Calculations on BaIrP (P4/nmm, tetragonal) with r²SCAN yield a volume of the conventional unit cell (6 atoms) of 161.5 Å³ and a volume per atom of 26.91 Å³.
With HSE12, we obtain for ZnPt2In (Pmm2, orthorhombic) a volume of the unit cell (Z = 1) of 64.14 Å³.
With rigid-ion Morse (force field), we obtain for cubic SrSnO3 (Pm-3m) a volume of the unit cell of 67.32 Å³, a number of atoms in the cell of 5 and a volume per atom of 13.46 Å³.
Calculations on SbAs (P213) with r²SCAN yield a unit cell volume of 235.0 Å³ and a number of formula units Z of 4.